First-principles data

crystal	space group	theory	remark	theoretical onset–gap separation (E_onset − E_gap) [eV]	E_onset (direct absorption, α = 10/μm) [eV]	α_dir(589 nm) [per μm]	ideal solar cell efficiency for a 0.5 μm thick absorber with direct absorption only [%]
Pb₂Bi₂Se₅	#164	r2SCAN shifted to the HSE06 gap with spin–orbit coupling	-	0.19	1.18	58	5.7
CdGaWO₅	#15	r2SCAN+U shifted to the HSE06 gap	-	0.59	3.92	3.9	16.4
Ag₅SbS₄Cl₂	#38	r2SCAN shifted to the HSE06 gap	-	0.17	2.55	3.2	21.5
double perovskite NaPr₂IrO₆	-	r2SCAN shifted to the HSE06 gap	4f levels left out	0.05	1.70	8.5	26.7